Cu$_7$S$_4$ [P1], element: Cu, temperature: 600, vacancies: 0
functional: PET-MAD corrected by r²SCAN, by classical dynamics
log₁₀ of the 600 K Cu self-diffusivity D* (defect-free lattice, may be an upper limit): -5.25 log₁₀ of cm²/s
activation energy for Cu diffusion in the perfect crystal from MD with a DFT-corrected potential: 0.22 eV